Calculated properties

Formula	Space group	Functional	Result
Ti$_{4}$NiIr	P4/mmm	r2SCAN	E above hull 22 meV atom⁻¹; cohesive energy E$_{c}$ 5.61 eV atom⁻¹; electronic DOS g(E$_{F}$) 0.57 per eV per atom; γ$_{bare}$ 8.04 mJ/(mol K²); D$_{calc}$ 8.23 g cm⁻³; formation enthalpy with spin-orbit coupling -0.518 eV atom⁻¹
AuCo$_{2}$Sn$_{2}$	Pmma	PBEsol+DMFT	γ 14.840 mJ/(mol K²)
Ca$_{3}$Au$_{3}$Si	C2/m	r2SCAN	E above hull 52 meV atom⁻¹; cohesive energy E$_{c}$ 3.78 eV atom⁻¹; electronic DOS g(E$_{F}$) 0.44 per eV per atom; γ$_{bare}$ 7.28 mJ/(mol K²); D$_{calc}$ 7.48 g cm⁻³; formation enthalpy with spin-orbit coupling -0.769 eV atom⁻¹
Sc$_{3}$CoGa$_{3}$Ge$_{2}$	P$\bar{6}$2m	PBEsol+DMFT	γ 6.480 mJ/(mol K²)